First-principles data

AgMo$_{3}$ (P4/mmm, #123) was studied in GGA-PBE, where its lowest Γ-point phonon frequency excluding acoustic modes (imaginary reported as negative) equals 137.1 cm-1.
RbO$_{3}$Br (R3m, #160) (+1% (0001) biaxial strain) was studied in GGA-PBEsol, where its lowest Γ-point phonon frequency excluding acoustic modes (imaginary reported as negative) equals 73.56 cm-1.
Within PET-OMat-S (machine-learned potential), Mg$_{3}$InC (Pm-3m, #221) is found to have a lowest Γ-point phonon frequency excluding acoustic modes (imaginary reported as negative) of 130.8 cm-1.
Within GGA-PBEsol, tetragonal yttrium dicarbide (+0.75% shear, axes [001] and [100]) is found to have a lowest Γ-point phonon frequency excluding acoustic modes (imaginary reported as negative) of 339.8 cm-1.
sodium yttrium sulfide (R-3m, #166) was studied in LDA, where its lowest Γ-point phonon frequency excluding acoustic modes (imaginary reported as negative) equals 136.7 cm-1.
Within r²SCAN, WIr$_{2}$Cu (P4/mmm, #123) is found to have a lowest Γ-point phonon frequency excluding acoustic modes (imaginary reported as negative) of 103.7 cm-1.
B32 LiGa (-2% (001) biaxial strain) was studied in vdW-DF2, where its lowest Γ-point phonon frequency excluding acoustic modes (imaginary reported as negative) equals 147.6 cm-1.
SrMg$_{2}$As$_{2}$ (P-3m1, #164) was studied in GGA-PBEsol, where its lowest Γ-point phonon frequency excluding acoustic modes (imaginary reported as negative) equals 106.5 cm-1, its average ε$_{∞}$ equals 8.928, its direction-averaged lattice contribution to the thermal conductivity at 300 K equals 7.235 W/m-K, its lattice thermal conductivity perpendicular to the c axis at 300 K equals 7.376 W/m-K, its lattice contribution to the c-axis thermal conductivity at 300 K equals 6.953 W/m-K and its directionally averaged lattice thermal conductivity at 300 K without isotope scattering equals 7.317 W/m-K.
Within GGA-PBEsol, cubic potassium hexafluorosilicate (Fm-3m, #225) is found to have a lowest Γ-point phonon frequency excluding acoustic modes (imaginary reported as negative) of 45.63 cm-1.
fluorite-type platinum dialuminide (+3% (110) biaxial strain) was studied in PET-OMAD-S (machine-learned potential), where its lowest Γ-point phonon frequency excluding acoustic modes (imaginary reported as negative) equals 214.9 cm-1.
MnFe3PdNi3 (P4mm) was studied in PET-OMat-S (machine-learned potential), where its lowest Γ-point phonon frequency excluding acoustic modes (imaginary reported as negative) equals 73.18 cm-1.
Within GGA-PBEsol, cubic ReO3 (Pm-3m) (-1.5% uniaxial strain along [110]) is found to have a lowest Γ-point phonon frequency excluding acoustic modes (imaginary reported as negative) of 364.2 cm-1, a λ$_{ep}$ of 0.185 and a mean free path of electrons at 300 K of 28.34 nm.
Within PET-OMat-S (machine-learned potential), hcp lanthanum is found to have a lowest Γ-point phonon frequency excluding acoustic modes (imaginary reported as negative) of 14.01 cm-1.
vanadium monoselenide (P6$_{3}$/mmc, #194) (in the unit cell of NiSe) was studied in GGA-PBEsol, where its lowest Γ-point phonon frequency excluding acoustic modes (imaginary reported as negative) equals 212.8 cm-1.
Mg2Ni3N (R-3m) was studied in SevenNet-0 (machine-learned potential), where its lowest Γ-point phonon frequency excluding acoustic modes (imaginary reported as negative) equals -269.2 cm-1.
Within GGA-PBEsol, PtAg$_{3}$ (Pmmm, #47) is found to have a lowest Γ-point phonon frequency excluding acoustic modes (imaginary reported as negative) of 76.62 cm-1, a λ$_{ep}$ of 0.153 and a mean free path of electrons at 300 K of 32.49 nm.
germanium disulfide (P4$_{2}$/nmc, #137) (-4.5% (001) biaxial strain, out-of-plane dimension fixed) was studied in PBE+D3(BJ), where its lowest Γ-point phonon frequency excluding acoustic modes (imaginary reported as negative) equals 46.90 cm-1, its average ε$_{∞}$ equals 6.682 and its n$_{avg}$ (long-wavelength limit, mean over directions) equals 2.585. In the lab, unstrained GeS2 (amorphous) shows a refractive index of 2.1635 (at 532 nm).
lithium zirconium nitride (P-3m1, #164) was studied in GGA-PBEsol, where its lowest Γ-point phonon frequency excluding acoustic modes (imaginary reported as negative) equals 213.0 cm-1, its direction-averaged lattice contribution to the thermal conductivity at 300 K equals 13.43 W/m-K, its lattice thermal conductivity perpendicular to the c axis at 300 K equals 16.45 W/m-K, its lattice contribution to the c-axis thermal conductivity at 300 K equals 7.409 W/m-K and its directionally averaged lattice thermal conductivity at 300 K without isotope scattering equals 13.79 W/m-K.
Within PET-OMat-S (machine-learned potential), Pd$_{2}$AgSn (P-6m2, #187) is found to have a lowest Γ-point phonon frequency excluding acoustic modes (imaginary reported as negative) of 119.1 cm-1.
Al2BAs3 (P3m1) (+2.4% shear strain between [1-100] and [0001]) was studied in GGA-PBEsol, where its lowest Γ-point phonon frequency excluding acoustic modes (imaginary reported as negative) equals 60.45 cm-1, its direction-averaged lattice contribution to the thermal conductivity at 300 K equals 28.39 W/m-K, its lattice thermal conductivity perpendicular to the c axis at 300 K equals 30.60 W/m-K, its lattice contribution to the c-axis thermal conductivity at 300 K equals 23.98 W/m-K and its directionally averaged lattice thermal conductivity at 300 K without isotope scattering equals 28.56 W/m-K.
Within r²SCAN, HfNiGe (F-43m, #216) is found to have a lowest Γ-point phonon frequency excluding acoustic modes (imaginary reported as negative) of 199.0 cm-1.
RuAgCu2 (P3m1) was studied in r²SCAN, where its lowest Γ-point phonon frequency excluding acoustic modes (imaginary reported as negative) equals 60.35 cm-1.
ScAgS$_{2}$ (P3m1, #156) was studied in GGA-PBEsol, where its lowest Γ-point phonon frequency excluding acoustic modes (imaginary reported as negative) equals 60.81 cm-1, its average ε$_{∞}$ equals 8.896 and its n$_{avg}$ (long-wavelength limit, mean over directions) equals 2.983.
Within GGA-PBEsol, B1 lead telluride (+1.5% (001) biaxial strain) is found to have a lowest Γ-point phonon frequency excluding acoustic modes (imaginary reported as negative) of 20.17 cm-1.